Computed values

Calculations on Ba2Ir2As2N in P-1 with r2SCAN yield a field gradient Vzz (Ba) of 6.40 ×10²¹ V/m², a field gradient's asymmetry (Ba) of 0.65, a quadrupole coupling size (Ba) of 36.5 MHz, a highest NQR line (Ba) of 19.5 MHz, a field gradient Vzz (As) of -6.23 ×10²¹ V/m² and a field gradient's asymmetry (As) of 0.53.

Calculations on La2SeCl2 in R-3m with r2SCAN+rVV10 yield an electrons per atom (filled shells, La 5d) of 1.9, a band centre from the Fermi level (filled shells, La 5d) of -3.47 eV, an electrons per atom (filled shells, La 4f) of 0.2, a band centre from the Fermi level (filled shells, La 4f) of -2.65 eV, an electrons per atom (filled shells, Se 4p) of 4.3 and a band centre from the Fermi level (filled shells, Se 4p) of -4.65 eV.